r²SCAN+U+rVV10 predicts that tetragonal MnK3Br5 (space group I4/mcm) has a closest Mn–Br contact distance of 2.49 angstrom and a closest K–Br contact distance of 3.20 angstrom.
r²SCAN+rVV10 predicts that monoclinic PaLi3Br2Cl6 (space group C2/m) has a closest Li–Br contact distance of 2.54 angstrom and a closest Pa–Cl contact distance of 2.55 angstrom.
r2SCAN gives triclinic Li4TeO5 (space group P-1) a closest Te–O contact distance of 1.88 angstrom and a closest Li–O contact distance of 2.02 angstrom.
r²SCAN+rVV10 predicts that monoclinic BiSbTe3 (space group P2/m) has a closest Sb–Te contact distance of 2.99 angstrom and a closest Bi–Te contact distance of 3.06 angstrom.
r²SCAN+rVV10 gives monoclinic BaTeSe (space group C2) a closest Te–Se contact distance of 2.63 angstrom, a closest Ba–Te contact distance of 3.38 angstrom and a closest Ba–Se contact distance of 3.41 angstrom.
r2SCAN gives orthorhombic AlMnZr (space group Imma) a closest Mn–Al contact distance of 2.63 angstrom and a closest Zr–Mn contact distance of 3.05 angstrom.
r2SCAN gives Y2NiRh (space group P4/mmm) a closest Y–Ni contact distance of 2.94 angstrom and a closest Y–Rh contact distance of 2.94 angstrom.
r2SCAN predicts that tetragonal Zn4Er8Ba5O21 (space group I4/m) has a closest Zn–O contact distance of 1.97 angstrom, a closest Er–O contact distance of 2.26 angstrom and a closest Ba–O contact distance of 2.64 angstrom.
r²SCAN+rVV10 gives monoclinic CsSbCl4 (space group C2/m) a closest Sb–Cl contact distance of 2.42 angstrom and a closest Cs–Cl contact distance of 3.43 angstrom.
r2SCAN gives tetragonal Ga2Au7Ag (space group I4/mmm) a closest Au–Ga contact distance of 2.62 angstrom, a closest Ag–Au contact distance of 2.92 angstrom and an Au–Au nearest-neighbor distance of 2.92 angstrom.
r2SCAN gives triclinic Cu5Cl7 (space group P-1) a closest Cu–Cl contact distance of 2.23 angstrom.
r2SCAN predicts that TiGaAl4 (space group Cmc21) has a closest Ga–Al contact distance of 2.72 angstrom, a closest Ti–Al contact distance of 2.75 angstrom and an Al–Al nearest-neighbor distance of 2.79 angstrom.
r2SCAN gives cubic AlMgSrBa (space group F-43m) a closest Ba–Al contact distance of 3.60 angstrom, a closest Ba–Mg contact distance of 3.60 angstrom and a closest Sr–Mg contact distance of 3.60 angstrom.
r2SCAN gives orthorhombic PdNiTe (space group Pnma) a closest Ni–Te contact distance of 2.50 angstrom and a closest Pd–Te contact distance of 2.67 angstrom.
r²SCAN+rVV10 predicts that orthorhombic MoNbS4 (space group Cmm2) has a closest Mo–S contact distance of 2.41 angstrom and a closest Nb–S contact distance of 2.45 angstrom.
r²SCAN+rVV10 predicts that monoclinic C6H4CdN6O8Pb2 (space group C2/c) has a closest O–H contact distance of 0.98 angstrom, a closest N–H contact distance of 1.03 angstrom, a closest C–O contact distance of 1.25 angstrom, a closest C–N contact distance of 1.34 angstrom, a closest Cd–O contact distance of 2.24 angstrom and a closest Pb–O contact distance of 2.33 angstrom.
r2SCAN gives trigonal Cu4Ca2GeSi (space group P-3m1) a closest Cu–Si contact distance of 2.41 angstrom, a closest Cu–Ge contact distance of 2.42 angstrom and a closest Ca–Cu contact distance of 2.89 angstrom.
r²SCAN+rVV10 predicts that monoclinic SrCmI4 (space group C2/c) has a Cm–I nearest-neighbor distance of 3.23 angstrom and a closest Sr–I contact distance of 3.31 angstrom.
r2SCAN predicts that tetragonal Al4ZnNi2Hf (space group I4/mmm) has a closest Ni–Al contact distance of 2.39 angstrom and a closest Hf–Zn contact distance of 2.81 angstrom.
r²SCAN+U gives triclinic VSnBaF6 (space group P1) a closest V–F contact distance of 2.03 angstrom, a closest Sn–F contact distance of 2.15 angstrom and a closest Ba–F contact distance of 2.61 angstrom.
r²SCAN+rVV10 gives triclinic C26H37ClO6SSi (space group P1) a closest H–C contact distance of 1.08 angstrom, a closest C–O contact distance of 1.21 angstrom, a C–C nearest-neighbor distance of 1.34 angstrom, a closest O–S contact distance of 1.44 angstrom, a closest Si–O contact distance of 1.66 angstrom and a closest C–Cl contact distance of 1.81 angstrom.
r2SCAN predicts that monoclinic Ag5Pt4 (space group Cm) has a Pt–Pt nearest-neighbor distance of 2.76 angstrom, an Ag–Ag nearest-neighbor distance of 2.78 angstrom and a closest Pt–Ag contact distance of 2.80 angstrom.
r²SCAN+rVV10 gives monoclinic BiLa6Sb3As2 (space group C2/m) a closest La–As contact distance of 3.11 angstrom, a closest La–Sb contact distance of 3.19 angstrom and a closest La–Bi contact distance of 3.24 angstrom.
r2SCAN predicts that monoclinic SnNa2S2F2 (space group C2/m) has a closest Sn–F contact distance of 2.11 angstrom, a closest Na–F contact distance of 2.27 angstrom and a closest Sn–S contact distance of 2.50 angstrom.